DFT results

r2SCAN+rVV10 run on BaCu2SnS4 (P3121) finished: shear modulus = 28 GPa, Young's modulus = 74 GPa
r2SCAN meta-GGA run on Li3V5O8 (R-3m) finished: shear modulus = 88 GPa, Young's modulus = 222 GPa
r2SCAN meta-GGA run on Sc4Bi2PSe (P2/m) finished: shear modulus = 46.3 GPa, Young's modulus = 116 GPa, Poisson ratio = 0.25, density = 6.37 g/cm³, hydrostatic bulk modulus = 77.2 GPa, universal anisotropy index = 0.55
r2SCAN+rVV10 run on C2H9P2O6N (P-1) finished: shear modulus = 11 GPa, Young's modulus = 28 GPa
r2SCAN meta-GGA run on SrAgScSe3 (P2_1/m) finished: shear modulus = 25.1 GPa, Young's modulus = 64.6 GPa, Poisson ratio = 0.29, density = 5.40 g/cm³, hydrostatic bulk modulus = 48.5 GPa, universal anisotropy index = 1.2
r2SCAN meta-GGA run on In2IrO6 (P4_2/mnm) finished: shear modulus = 62.5 GPa, Young's modulus = 169 GPa, Poisson ratio = 0.35, density = 7.79 g/cm³, hydrostatic bulk modulus = 186 GPa, universal anisotropy index = 2.1
r2SCAN meta-GGA run on Y2OSe2 (Ibam) finished: shear modulus = 37.8 GPa, Young's modulus = 99.1 GPa, Poisson ratio = 0.31, density = 5.48 g/cm³, hydrostatic bulk modulus = 84.6 GPa, universal anisotropy index = 0.58
r2SCAN+U run on Mn3NbO8 (P2) finished: shear modulus = 75 GPa, Young's modulus = 200 GPa